DFT results

AgZr6P2 (P-62m) by PET-OMat-S (machine-learned potential) → cell volume per atom 19.7 Å^3/atom
SnH3Cl (Cmc21), at 4 GPa by rVV10 → lowest q = 0 optical phonon frequency ν_opt (minus sign if imaginary) 32.86 cm⁻¹
MnW3B3 (Cmcm) by r²SCAN → (ρλ)_max (worst transport axis) 15.4 ×10⁻¹⁶ Ω m², spin polarization of the current -26 %
beta′-MoO3, 300 K by r²SCAN → κ_ph 4.6 W/m·K, κ_L (isotopically pure) 4.6 W/m·K, lattice thermal conductivity at a grain size of 100 nm 4.0 W/m·K, phononic thermal diffusivity 2.1 mm²/s, C_V per unit volume 2.25 MJ/(m³ K), heat-capacity-weighted relative anharmonic linewidth (% of phonon frequency) 2.4